HSE06 gives HfCoNiSi3 [R3m, No. 160] a volume of the conventional unit cell (hexagonal axes) of 258.5 Å³ and a number of atoms in the cell of 18.
LDA gives In3AlGaAsSb4 [Cm, No. 8] a volume of the conventional unit cell of 600.1 Å³, a number of formula units Z of 2 and a volume per atom of 30.01 Å³.
rev-vdW-DF2 predicts that SnPt2S2Se4 [P3m1, No. 156] has a volume of the conventional unit cell (9 atoms) of 194.1 Å³.
PET-OMat-S (machine-learned potential) predicts that Sn2GeSi9 [Cm, No. 8] has a volume of the conventional unit cell of 550.3 Å³ and a number of formula units Z of 2.
rev-vdW-DF2 gives β-indium(II) selenide a volume of the conventional unit cell (Z = 4) of 244.9 Å³.
r²SCAN+rVV10 gives SrNi2Si [Pmmn, No. 59] a volume of the conventional unit cell of 145.0 Å³ and a number of formula units Z of 2.
LDA predicts that Zr4CN3 [Cmmm, No. 65] has a volume of the conventional unit cell of 189.8 Å³, a number of formula units Z of 2 and a volume per atom of 11.86 Å³.
PET-OMat-S (machine-learned potential) gives Mn2NiSi [P4/mmm, No. 123] a volume of the conventional unit cell (4 atoms) of 46.07 Å³.
r²SCAN predicts that BaLaNi2 [Amm2, No. 38] has a volume of the conventional unit cell (8 atoms) of 219.6 Å³ and a volume per atom of 27.45 Å³.
GAM gives BaPbCl4 [P4/mmm, No. 123] a volume of the conventional unit cell (6 atoms) of 193.0 Å³.
r²SCANh gives Ca15Ga(BO3)(SeO3)15 [P1] a volume of the conventional unit cell (Z = 1) of 1109 Å³.
PET-OMAD-S (machine-learned potential) predicts that Pb3Zn2S5 [R-3m, No. 166] has a volume of the conventional unit cell (hexagonal axes, 30 atoms) of 638.2 Å³.